Simulation summary

## NiCu2Hg in P4/mmm, tetragonal
DFT (LDA) results
lowest zone-center optical phonon frequency (negative if imaginary): 106.5 cm⁻¹